Calculated properties

antiperovskite Mn<sub>3</sub>CuN by r2SCAN (remark: the magnetic order is undecided) → largest atomic moment 3.18 μB, magnetisation 2.04 T, size of the spin polarisation at Fermi level 6 %, lead of parallel spins over the best other order 2 meV per magnetic atom [expt.: Mn3CuN (tetragonal, P4/mmm): ordered moment = 2.85 μB (for Mn, Mn I and II sites, approximate)]
K2NiF4-type Ba<sub>2</sub>SnO<sub>4</sub>, under 4.5 GPa by PET-MAD-S 1.6 (machine-learned potential) → mean lattice thermal conductivity at 300 K 8.050 W/(m K), lattice thermal conductivity across the c axis at 300 K 8.840 W/(m K), lattice thermal conductivity along the c axis at 300 K 6.469 W/(m K), mean lattice thermal conductivity at 300 K with a single isotope of each element 8.116 W/(m K)
RbMnFeS3 (C2/m) by r2SCAN → volume 25 Å³ per atom
O6 Re1 Sr2 Ti1 (P4/m), double counting: following, kelvin: 600 by PBEsol+DMFT at 600 K → magnetic ions' share of the states at the poorer edge of the gap by DMFT, taken as 0 if there is no gap or a wide band sets it 0.0 %